DFT results

Crystal & Symmetry & System & Functional & Remark & Result \\
\hline
Pd5Cu2Al & Pbam & - & r²SCAN & - & absorption of a small sphere in water (400 to 700 nm) 19 μm²/μm³; absorption of a small sphere in water (700 to 1350 nm) 4.4 μm²/μm³ \\
Sr2V3O9 & Cc & - & r2SCAN+U & without LO-TO splitting & highest zone-center phonon 974 cm⁻¹ \\
Sc2RuZn & P4/mmm & - & r²SCAN & - & bulk modulus 106 GPa \\
LaTiBiO6 & P312 & - & PBEsol & - & bulk modulus 129 GPa \\
VTaC2 & P3 & neutral Ta vacancy (site 1 of 3), 36-atom cell, from the pure elements & r2SCAN+SOC & doubtful: it includes the strain energy of another functional's geometry & formation energy 7.41 eV \\
Pt3Cd & Cmmm & - & r²SCAN & - & shear modulus 65.2 GPa; Young's modulus 178 GPa; Poisson ratio 0.36; density 18.1 g/cm³; hydrostatic bulk modulus 215 GPa; universal anisotropy index 0.67 \\
AlB2-type VB2 & P6/mmm & - & anisotropic Eliashberg theory in r2SCAN & - & superconducting temperature by anisotropic Eliashberg theory in r2SCAN, with any correction for spin-orbit coupling 0.4 K \\
Pd2InSn & Pmmn & - & r²SCAN & - & width of hyperbolic range 0.33 eV; mean interband ε2 from 800 to 2500 nm 25 \\